Simulation summary

Task: estimate the r2SCAN + spin-orbit coupling result for NiGeS3 (C2/m) (remark: The undoped crystal's own electrons and holes change the coefficient by 10 μV/K or more up to 10¹⁹ per cm³ at 900 K, and the second set's often at heavier doping and lower temperature too. Those values, of which some even have their sign reversed, hang on the gap, and on giving electrons and holes the same relaxation time. r2SCAN usually makes a gap too narrow).
Answer: intrinsic σ/τ at 600 K 0.00081 ×10¹⁸ per Ω m s and intrinsic σ/τ at 900 K 0.034 ×10¹⁸ per Ω m s

Q: What does HSE06 + spin-orbit coupling give for BaSb3 (C2/m)?
A: The undoped conductivity-to-relaxation-time ratio in the third most conductive principal direction at 300 K is 13 ×10¹⁸ per Ω m s, the undoped conductivity-to-relaxation-time ratio in the third most conductive principal direction at 600 K is 15 ×10¹⁸ per Ω m s and the undoped conductivity-to-relaxation-time ratio in the third most conductive principal direction at 900 K is 17 ×10¹⁸ per Ω m s.

Task: estimate the HSE06 + spin-orbit coupling result for SrCdGe (Pnma).
Answer: intrinsic σ/τ at 300 K 17 ×10¹⁸ per Ω m s, intrinsic σ/τ at 600 K 20 ×10¹⁸ per Ω m s and intrinsic σ/τ at 900 K 26 ×10¹⁸ per Ω m s

Task: estimate the HSE06 + spin-orbit coupling result for CuCdGaS3 (Cm).
Answer: intrinsic σ/τ at 900 K 0.0011 ×10¹⁸ per Ω m s

Task: estimate the HSE06 + spin-orbit coupling result for PtGeS (Pca21).
Answer: undoped electrical conductivity over relaxation time along the a axis at 900 K 0.0021 ×10¹⁸ per Ω m s, intrinsic σ/τ along b at 900 K 0.0022 ×10¹⁸ per Ω m s and intrinsic c-axis conductivity normalised by the relaxation time τ at 900 K 0.0024 ×10¹⁸ per Ω m s

Q: What does HSE06 + spin-orbit coupling give for RhSbAs (P21/c)?
A: The undoped conductivity-to-relaxation-time ratio in the third most conductive principal direction at 300 K is 1.6e-05 ×10¹⁸ per Ω m s, the undoped conductivity-to-relaxation-time ratio in the third most conductive principal direction at 600 K is 0.019 ×10¹⁸ per Ω m s and the undoped conductivity-to-relaxation-time ratio in the third most conductive principal direction at 900 K is 0.32 ×10¹⁸ per Ω m s.

Task: estimate the r2SCAN + spin-orbit coupling result for LaAuSn (P63mc) (remark: The undoped crystal's own electrons and holes change the coefficient by 10 μV/K or more up to 10²⁰ per cm³ at 300 K, up to 10²⁰ at 600 K and up to 10²⁰ at 900 K, and the second set's often at heavier doping and lower temperature too. Those values, of which some even have their sign reversed, hang on the overlap, and on giving electrons and holes the same relaxation time. r2SCAN can close a real gap).
Answer: intrinsic σ/τ at 300 K 13 ×10¹⁸ per Ω m s, intrinsic σ/τ at 600 K 18 ×10¹⁸ per Ω m s and intrinsic σ/τ at 900 K 24 ×10¹⁸ per Ω m s

Q: What does r2SCAN + spin-orbit coupling give for Mo3Al8 (C2/m) (remark: The undoped crystal's own electrons and holes change the coefficient by 10 μV/K or more up to 10²⁰ per cm³ at 300 K, up to 10²¹ at 600 K and up to 10²¹ at 900 K, and the second set's often at heavier doping and lower temperature too. Those values, of which some even have their sign reversed, hang on the overlap, and on giving electrons and holes the same relaxation time. HSE06 gives these bands a gap of 0.18 eV)?
A: The intrinsic σ/τ at 300 K is 5.3 ×10¹⁸ per Ω m s, the intrinsic σ/τ at 600 K is 8.9 ×10¹⁸ per Ω m s and the intrinsic σ/τ at 900 K is 13 ×10¹⁸ per Ω m s.